We ran r²SCAN+rVV10 on amorphous Hf70La30 oxynitride with 31% N (remark: a learned potential made the glass) and found that its κ_min (Cahill-Pohl, 300 K) is 0.79 W/(m K), its glass-limit thermal conductivity from Cahill's formula for T ≫ ΘD is 0.86 W/(m K), its compressional wave velocity is 4.49 km s⁻¹ and its transverse acoustic velocity is 2.33 km s⁻¹.
When amorphous Ge16Sb13Se71 is calculated with r²SCAN+rVV10 (remark: a learned potential made the glass; its conductivities tend to be high), the κ_min (Cahill-Pohl, 300 K) is 0.25 W/(m K), the glass-limit thermal conductivity from Cahill's formula for T ≫ ΘD is 0.25 W/(m K), the compressional wave velocity is 2.17 km s⁻¹ and the transverse acoustic velocity is 1.15 km s⁻¹.
We ran r²SCAN+rVV10 on glassy In0.56Sn0.24Zn0.2O1.52 (remark: a learned potential made the glass) and found that its κ_min (Cahill-Pohl, 300 K) is 0.92 W/(m K), its glass-limit thermal conductivity from Cahill's formula for T ≫ ΘD is 1.0 W/(m K), its compressional wave velocity is 5.02 km s⁻¹ and its transverse acoustic velocity is 2.56 km s⁻¹.
We ran r²SCAN+rVV10 on amorphous Hf54Sr46 oxide (remark: a learned potential made the glass) and found that its κ_min (Cahill-Pohl, 300 K) is 0.72 W/(m K), its glass-limit thermal conductivity from Cahill's formula for T ≫ ΘD is 0.77 W/(m K), its compressional wave velocity is 4.22 km s⁻¹ and its transverse acoustic velocity is 2.18 km s⁻¹.